{"formula": "MoCr3", "sg": "Cmcm, no. 63", "xc": "DFT-r2SCAN", "unit cell volume [Å³]": 216.0, "number of formula units Z": 4}